First-principles data

According to r²SCAN, the V-Au compound VAu4 (I4/m) has an energy above hull of 17 meV/atom, a cohesive energy of 3.76 eV/atom, a states at Fermi level of 0.41 per eV per atom, an unenhanced Sommerfeld coefficient of 4.90 mJ/(mol K²), a density of 16.35 g/cm³ and a formation energy with spin-orbit coupling of -0.105 eV/atom.
According to r²SCAN, Ba2AcRhO6 (barium actinium rhodium oxide) (C2/m) has an energy above hull of 31 meV/atom, a cohesive energy of 5.42 eV/atom, a states at Fermi level of 0.32 per eV per atom, an unenhanced Sommerfeld coefficient of 7.4 mJ/(mol K²), a density of 7.18 g/cm³ and a formation energy with spin-orbit coupling of -2.414 eV/atom.
At the r²SCAN level, the Ca-Mg-Zn compound Ca5MgZn (P4/mmm) shows an energy above hull of 68 meV/atom, a cohesive energy of 1.98 eV/atom, a states at Fermi level of 0.65 per eV per atom, an unenhanced Sommerfeld coefficient of 10.78 mJ/(mol K²) and a density of 1.98 g/cm³.
According to r²SCAN, Al12Si (aluminum silicide) (Im-3) has an energy above hull of 128 meV/atom, a cohesive energy of 3.55 eV/atom, a states at Fermi level of 0.41 per eV per atom, an unenhanced Sommerfeld coefficient of 12.6 mJ/(mol K²) and a density of 2.71 g/cm³.
At the r2SCAN+rVV10 level, Ba3Bi2F (barium bismuth fluoride) (Cmcm) shows an energy above hull of 45 meV/atom, a cohesive energy of 4.01 eV/atom, a states at Fermi level of 0.24 per eV per atom, an unenhanced Sommerfeld coefficient of 3.42 mJ/(mol K²), a density of 6.60 g/cm³ and a formation energy with spin-orbit coupling of -1.903 eV/atom.
At the r²SCAN level, Ca2Rh3P3 (calcium rhodium phosphide) (Pmmn) shows an energy above hull of 10 meV/atom, a cohesive energy of 4.96 eV/atom, a states at Fermi level of 0.30 per eV per atom, an unenhanced Sommerfeld coefficient of 5.60 mJ/(mol K²) and a density of 5.98 g/cm³.
According to r²SCAN, the Nb-Sn-Bi compound Nb6SnBi (Pm-3) has an energy above hull of 0.0 meV/atom, a cohesive energy of 5.66 eV/atom, a states at Fermi level of 1.15 per eV per atom, an unenhanced Sommerfeld coefficient of 21.60 mJ/(mol K²), a density of 9.70 g/cm³ and a formation energy with spin-orbit coupling of -0.121 eV/atom.
At the r²SCAN level, PdIrSbO6 (P-31c) shows an energy above hull of 98 meV/atom, a cohesive energy of 4.34 eV/atom, a states at Fermi level of 0.24 per eV per atom, an unenhanced Sommerfeld coefficient of 5.04 mJ/(mol K²), a density of 8.23 g/cm³ and a formation energy with spin-orbit coupling of -0.928 eV/atom.
At the r2SCAN+rVV10 level, Cu2AlGeTe4 (I-42m) shows an energy above hull of 71 meV/atom, a cohesive energy of 3.44 eV/atom, a states at Fermi level of 0.33 per eV per atom, an unenhanced Sommerfeld coefficient of 6.24 mJ/(mol K²), a density of 5.49 g/cm³ and a formation energy with spin-orbit coupling of -0.170 eV/atom.
At the r²SCAN level, Y3As2S (P-3m1) shows an energy above hull of 13 meV/atom, a cohesive energy of 5.51 eV/atom, a states at Fermi level of 0.25 per eV per atom, an unenhanced Sommerfeld coefficient of 3.54 mJ/(mol K²) and a density of 5.28 g/cm³.
At the r²SCAN level, the La-Ru-Pd compound La3RuPd2 (Cmmm) shows an energy above hull of 69 meV/atom, a cohesive energy of 4.96 eV/atom, a states at Fermi level of 0.58 per eV per atom, an unenhanced Sommerfeld coefficient of 8.22 mJ/(mol K²) and a density of 8.48 g/cm³.
At the r²SCAN level, TiCuGa (Immm) shows an energy above hull of 37 meV/atom, a cohesive energy of 4.15 eV/atom, a states at Fermi level of 0.56 per eV per atom, an unenhanced Sommerfeld coefficient of 3.99 mJ/(mol K²) and a density of 6.97 g/cm³.
At the r²SCAN level, SrZnSi (strontium zinc silicide) (P6_3/mmc) shows an energy above hull of 0.0 meV/atom, a cohesive energy of 3.16 eV/atom, a states at Fermi level of 0.17 per eV per atom, an unenhanced Sommerfeld coefficient of 1.23 mJ/(mol K²) and a density of 4.21 g/cm³. As measured, it has a density of 4.13 g/cm³ (Ni2In type, direct density measurement).
At the r²SCAN level, the Nb-In compound Nb15In (Pm-3m) shows an energy above hull of 6 meV/atom, a cohesive energy of 6.19 eV/atom, a states at Fermi level of 1.15 per eV per atom, an unenhanced Sommerfeld coefficient of 43.5 mJ/(mol K²) and a density of 8.58 g/cm³.
At the r²SCAN level, the Ta-Al compound Ta7Al6 (R-3m) shows an energy above hull of 75 meV/atom, a cohesive energy of 6.19 eV/atom, a states at Fermi level of 0.54 per eV per atom, an unenhanced Sommerfeld coefficient of 16.5 mJ/(mol K²), a density of 11.05 g/cm³ and a formation energy with spin-orbit coupling of -0.258 eV/atom.
At the r²SCAN level, Ca2Ni4PdAs3 (P-4m2) shows an energy above hull of 61 meV/atom, a cohesive energy of 4.19 eV/atom, a states at Fermi level of 0.68 per eV per atom, an unenhanced Sommerfeld coefficient of 16.0 mJ/(mol K²) and a density of 6.68 g/cm³.